Calculated properties

Compound	Symmetry	Case	Functional	Remark	Result
tetragonal BiGa3In4Ba2	P-4m2, #115	-	DFT (r2SCAN)	-	formation energy -0.4 eV/atom
orthorhombic TaSr3As3O	Pnma, #62	-	r2SCAN+rVV10	-	rms displacement at 298 K (Sr, a) 0.100 Å; rms displacement at 298 K (Sr, b) 0.101 Å; rms displacement at 298 K (Sr, c) 0.106 Å; rms displacement at 298 K (Ta, a) 0.079 Å; rms displacement at 298 K (Ta, b) 0.082 Å; rms displacement at 298 K (Ta, c) 0.083 Å
NixFe1−xMoO4 (x = 0.75)	P2/c, #13	random solid solution	r2SCAN+U	-	volume 11 Å³/atom
double perovskite ScCa2SbO6	-	Ca-on-Sc antisite	hybrid DFT (HSE06)	further charges may be stable	transition level above valence band (+1/-1) 0.68 eV; transition level below conduction band (+1/-1) 5.11 eV